When ordered Rb<sub>0.5</sub>K<sub>1.5</sub>PtTe<sub>2</sub> (space group Cm, No. 8) is calculated with r2SCAN+rVV10, the volume of the unit cell (20 atoms) is 665.6 Å³ and the volume per atom is 33.28 Å³.

When MoV2C (space group Cmcm) is calculated with MACE-MPA-0 (machine-learned potential), the volume of the unit cell is 182.8 Å³ and the number of atoms in the cell is 16.

We ran RPBE on cuprostibite (Cu<sub>2</sub>Sb) and found that its volume of the unit cell (Z = 2) is 103.3 Å³.

We ran r2SCAN+rVV10 on In2SeS2 (space group I41md) and found that its volume of the unit cell is 603.6 Å³ and its number of formula units Z is 4.

We ran PET-OMAD-S (machine-learned potential) on Ga<sub>3</sub>AsSb<sub>2</sub> (space group Imm2, No. 44) and found that its volume of the unit cell is 317.4 Å³ and its number of atoms in the cell is 12.

We ran DFT-r2SCAN on PdTa<sub>2</sub> (space group Fmmm, No. 69) and found that its volume of the unit cell (12 atoms) is 200.9 Å³.

When Al<sub>2</sub>InP<sub>2</sub>As (space group Imm2, No. 44) is calculated with DFT-HSE06, the volume of the unit cell is 274.8 Å³ and the number of formula units Z is 2.

When CuP2O6 (space group C2) is calculated with DFT-r2SCAN, the volume of the unit cell (Z = 2) is 230.4 Å³ and the volume per atom is 12.80 Å³.

When GaIn<sub>3</sub>P<sub>3</sub>As (space group R3m, No. 160) is calculated with r2SCAN+D3(BJ)-ATM, the volume of the unit cell (hexagonal axes) is 594.0 Å³, the number of formula units Z is 3 and the volume per atom is 24.75 Å³.

When CoIr<sub>2</sub>Pt<sub>3</sub> (space group Cmmm, No. 65) is calculated with N12, the volume of the unit cell is 338.8 Å³, the number of formula units Z is 4 and the volume per atom is 14.12 Å³.

We ran DFT-r2SCAN on BaInGa3 (space group I-4m2) and found that its volume of the unit cell (10 atoms) is 241.9 Å³.

When PdY (space group Pnma, No. 62) is calculated with PET-OMat-S (machine-learned potential), the volume of the unit cell (Z = 4) is 180.3 Å³.